Simulation summary

Ta<sub>2</sub>NiRh<sub>5</sub> (space group Pbam) | r²SCAN | ρλ along the worst axis 13.5 ×10⁻¹⁶ Ω m² | degree of spin polarization of the current -4 %